Formula	Symmetry	Functional	Result
LuPt2Si2	Cmme	r2SCAN meta-GGA	cell volume V 334.6 Å³; number of atoms in the cell 20
MgRh2B	Pmma	r2SCAN meta-GGA	unit cell volume (8 atoms) 103.5 Å³
ω-zirconium	-	DFT (PBEsol)	unit cell volume (3 atoms) 66.59 Å³
thallium magnesium trifluoride	P63/mmc	r2SCAN meta-GGA	cell volume V (Z = 6) 421.8 Å³; volume per atom 14.06 Å³
Li2MgI2Br2	Cmmm	r²SCAN+rVV10	cell volume 372.1 Å³; number of atoms in the cell 14
MgHg2SeTe2	Cm	DFT (PBEsol)	conventional cell volume 383.5 Å³; number of formula units Z 2; volume per atom 31.96 Å³
Sn6Ge3PbSi2	C2	GFN1-xTB (tight binding)	unit-cell volume 706.6 Å³; number of formula units Z 2
SnSi5GeC5	Pm	PET-MAD-S 1.6 (machine-learned potential)	cell volume 151.9 Å³; number of atoms in the cell 12; volume per atom 12.66 Å³